Computed values

RPBE gives alpha-zirconium in #194 a cell volume (2 atoms) of 48.06 Å³.
PBEsol gives orthorhombic PbGe2Si5 in #25 a cell volume of 181.6 Å³ and a number of formula units Z of 1.